NiWO4 in I41md was studied in a test of r²SCAN+U's magnetic order (no splitting calculated), where its mean AM spin splitting at the HSE06 level equals 0.000 eV. MnVO(PO4) in C2/c was studied in a test of r²SCAN+rVV10's magnetic order (no splitting calculated), where its mean AM spin splitting at the HSE06 level equals 0.000 eV. Within a study of an altermagnet's splitting in HSE06 (with r²SCAN+rVV10's k-mesh correction), BaRu2O7 in C2 is found to have a mean AM spin splitting at the HSE06 level of 0.071 eV. Within a test of r²SCAN's magnetic order (no splitting calculated), BaCuF4 in Cmc21 is found to have a mean AM spin splitting at the HSE06 level of 0.000 eV. Within a study of an altermagnet's splitting in HSE06 (with r²SCAN's k-mesh correction), LiFeO2 in Pnnm (remark: from a coarse k-mesh) is found to have a mean AM spin splitting at the HSE06 level of 0.161 eV. CsLaMnSe3 in Cmcm was studied in a test of r²SCAN+rVV10's magnetic order (no splitting calculated), where its mean AM spin splitting at the HSE06 level equals 0.000 eV. ordered MnI1.5Cl0.5 in C2 was studied in a study of an altermagnet's splitting in HSE06 (with r²SCAN+U's k-mesh correction) (remark: from a coarse k-mesh), where its mean AM spin splitting at the HSE06 level equals 0.066 eV. Within a test of r²SCAN+U's magnetic order (no splitting calculated), NaBeFeO3 in Cc is found to have a mean AM spin splitting at the HSE06 level of 0.000 eV. Within a test of r²SCAN's magnetic order (no splitting calculated), VF2 in P42/mnm is found to have a mean AM spin splitting at the HSE06 level of 0.000 eV. CrMoF6 in P21/c was studied in a study of an altermagnet's splitting in HSE06 (with r²SCAN+U's k-mesh correction) (remark: from a coarse k-mesh), where its mean AM spin splitting at the HSE06 level equals 0.010 eV. MnFeF6 in P-1 was studied in a test of r²SCAN+U's magnetic order (no splitting calculated), where its mean AM spin splitting at the HSE06 level equals 0.000 eV. Ni4CrCl10 in Pnnm was studied in a study of an altermagnet's splitting in HSE06 (with r²SCAN+U+rVV10's k-mesh correction) (remark: from a coarse k-mesh), where its mean AM spin splitting at the HSE06 level equals 0.110 eV. Ba2Ni2O5 in Amm2 was studied in a study of an altermagnet's splitting in HSE06 (with r²SCAN+U's k-mesh correction), where its mean AM spin splitting at the HSE06 level equals 0.014 eV. Within a study of an altermagnet's splitting in HSE06 (with r²SCAN+U's k-mesh correction), FeCO3 in C2/c is found to have a mean AM spin splitting at the HSE06 level of 0.028 eV. Ni(OH)F in Pmn21 was studied in a study of an altermagnet's splitting in HSE06 (with PBE+U's k-mesh correction), where its mean AM spin splitting at the HSE06 level equals 0.028 eV. Within a test of r²SCAN+rVV10's magnetic order (no splitting calculated), Cs2WCl6 in I4/mmm is found to have a mean AM spin splitting at the HSE06 level of 0.000 eV. Within a test of r²SCAN+rVV10's magnetic order (no splitting calculated), CuZn(OH)2F2 in Fdd2 is found to have a mean AM spin splitting at the HSE06 level of 0.000 eV. LiLa2RuO6 in P42/n was studied in a study of an altermagnet's splitting in HSE06 (with r²SCAN's k-mesh correction) (remark: from a coarse k-mesh), where its mean AM spin splitting at the HSE06 level equals 0.017 eV.